DFT results

r²SCAN gives the scandium titanium nitride ScTi3N4 (Pm-3m, no. 221) a cell volume (Z = 1) of 79.04 Å³ and a volume per atom of 9.880 Å³.
HSE06 gives the magnesium hafnium oxide MgHf2O5 (Cmcm, no. 63) a cell volume of 424.6 Å³, a number of formula units Z of 4 and a volume per atom of 13.27 Å³.
r2SCAN+rVV10 predicts that the thallium tin fluoride TlSnF3 (R-3, no. 148) has a cell volume (hexagonal axes) of 587.7 Å³ and a number of atoms in the cell of 30.
r²SCAN gives Sr6TiIr2O12 (C2/m) a cell volume (42 atoms) of 576.7 Å³ and a volume per atom of 13.73 Å³.
r2SCAN+rVV10 predicts that the magnesium zinc bromide Mg3ZnBr8 (R-3m, no. 166) has a cell volume (hexagonal axes) of 942.1 Å³ and a number of formula units Z of 3.
PBEsol predicts that the sodium copper rhodium chloride Na2CuRhCl6 (R3, no. 146) has a cell volume (hexagonal axes, Z = 3) of 671.1 Å³ and a volume per atom of 22.37 Å³.
r2SCAN+U gives Lu2NiO4 (P-1) a cell volume of 783.7 Å³ and a number of formula units Z of 9.
PET-OMat-S (machine-learned potential) gives the tantalum vanadium carbide TaVC (P3m1, no. 156) a cell volume of 37.40 Å³, a number of atoms in the cell of 3 and a volume per atom of 12.47 Å³.
PBEsol predicts that La1 S12 Sr8 Te4 Y7 (R3m, no. 160) has a cell volume (hexagonal axes, Z = 3) of 2414 Å³.
PBEsol predicts that SiC (silicon carbide) (P-6m2, no. 187) has a cell volume (Z = 1) of 18.23 Å³.
PBEsol gives the potassium silver indium chloride K2AgInCl6 (Fm-3m, no. 225) a cell volume of 1078 Å³ and a number of atoms in the cell of 40.
r²SCAN predicts that the titanium vanadium iron antimonide Ti3VFe4Sb4 (Pm, no. 6) has a cell volume (12 atoms) of 207.0 Å³.
CHGNet 0.3.0+D3(BJ) (machine-learned potential) gives GaSb (gallium antimonide) a cell volume (8 atoms) of 226.5 Å³.
r²SCAN gives LiThFeH5 (P-4m2) a cell volume of 156.3 Å³ and a number of atoms in the cell of 16.
r²SCAN gives BiGa(BO3)2 (C2) a cell volume of 264.2 Å³ and a number of formula units Z of 2.
r2SCAN+rVV10 predicts that ZrI2Cl (Cmcm) has a cell volume of 555.0 Å³ and a number of formula units Z of 4.